formula & space group & method & remark & net magnetic moment [μB per formula unit] \\
\hline
Ar2K3F3 & I4/mmm & r2SCAN+rVV10 & - & 0.00 \\
MgSnO2(OH)2 & Pm & r2SCAN+rVV10 & - & 0.00 \\
Ru9Rh6PdAu8 & P31m & DFT (r2SCAN) & - & 0.00 \\
Na2CdSe2 & Ibam & r2SCAN+rVV10 & - & 0.00 \\
Mg2CrP2O9 & Iba2 & PBE+U & another spin order may be lower & 2.00 \\
CaZn3S4 & I-42m & DFT (r2SCAN) & - & 0.00 \\
CuFeMo2O8 & C2/c & DFT (r2SCAN) & - & 0.00 \\
NiVMoO7 & P-1 & DFT (r2SCAN) & another spin order may be lower & 3.0 \\
Ba4Sc3TcO12 & R-3m & DFT (r2SCAN) & - & 0.00 \\
CrCl2F & Immm & r2SCAN+U+rVV10 & - & 0.00 \\
WRe3S6Te2 & P3m1 & optB86b-vdW & another spin order may be lower & 0.63 \\
TiCrSi3C5 & P3m1 & DFT (LDA) & another spin order may be lower & 1.95 \\
Bi5Ru2O12 & C2/m & DFT (r2SCAN) & - & 0.00 \\
Fe10SnSi & C2/m & v2-sregTM & another spin order may be lower & 21.90 \\
BaLa3Fe4O12 & Cm & r2SCAN+U & the magnetic order is undecided & 9.0 \\
Sr2IrBiO6 & P-1 & DFT (r2SCAN) & not the ground state; doubtful & 2.0 \\
MnNiPdSe6 & P312 & DFT (r2SCAN) & not the ground state & 3.10 \\
Cs2H2S3O11 & C2 & r2SCAN+rVV10 & - & 0.00 \\
HfTi2Sb & I-4 & DFT (r2SCAN) & - & 0.00 \\
RbCd4Tl & Cmcm & DFT (r2SCAN) & - & 0.00 \\
BiOsO4 & P-1 & DFT (r2SCAN) & - & 0.00 \\
LiFeI4 & C2/m & vdW-DF2 & another spin order may be lower & 4.41 \\
Mn3RhB & Pm-3m & DFT (r2SCAN) & - & 0.00 \\
Li2NiMnO4 & Imma & DFT (r2SCAN) & - & 1.00 \\
BaRhWO6 & P312 & DFT (r2SCAN) & another spin order may be lower & 1.00 \\
BaAg2CuV2O8 & P-1 & DFT (r2SCAN) & - & 0.00 \\
HfZrCN & R3m & DFT (r2SCAN) & - & 0.00 \\
ReO3-type CaHfF6 & - & hybrid DFT (HSE06) & - & 0.00 \\
TbTiP & P4/nmm & DFT (r2SCAN) & 4f moments left out & 0.49 \\
NaLi3(BF4)4 & P2/m & DFT (PBEsol) & - & 0.00 \\
Mn4Fe5Ga2Ge3 & Cmmm & DFT (r2SCAN) & - & 0.00 \\
RbMo2SbO8 & P2/c & r2SCAN+rVV10 & - & 0.00 \\